r²SCAN+U predicts that Cr$_{5}$O$_{2}$(PO$_{4}$)$_{2}$ [P$\bar{1}$] has a bulk over shear modulus of 1.74, a longitudinal sound speed of 5.59 km/s, a transverse sound speed of 3.19 km/s, a mean sound speed of 3.54 km/s, a Debye temperature of 457 K and a minimum lattice thermal conductivity of 1.3 W/(m K).
PBEsol predicts that the (001) surface of Al5Se8 [F-43m] (10.4 Å film) has a work function of 5.7 eV.
r²SCAN+SOC predicts that VNi$_{15}$Sb$_{4}$ [P4/mmm] has an orbital moments (spins along c, V) of -0.003 μB and an orbital moments (spins along a, V) of 0.000 μB.
HSE06 gives a C-type Er$_{2}$Si$_{2}$O$_{7}$(110) slab (outermost layer 2 O, subsurface Er, from the bulk band edges) (remark: 4f levels left out) a surface electron affinity of 1.5 eV.
r2SCAN gives YIrCuSi$_{2}$ [I$\bar{4}$m2] a field gradient Vzz (Si) of -1.78 ×10²¹ V/m².
r2SCAN predicts that CoRu$_{2}$Ni$_{3}$Si$_{6}$ [P4mm] (remark: doubtful: the result may have an error that comes from the set-up or the analysis) has a mean distance from the Ru site to its first shell of neighbours of 2.549 Å.
HSE06 gives FeIr$_{3}$ [P4/mmm] (+3.6% biaxial strain parallel to (110)) a magnetic moment of 0.0 μB/atom.
r2SCAN predicts that Li$_{4}$NpTa$_{3}$N$_{8}$ [R$\bar{3}$m] has a calculated band gap of 0.0 eV.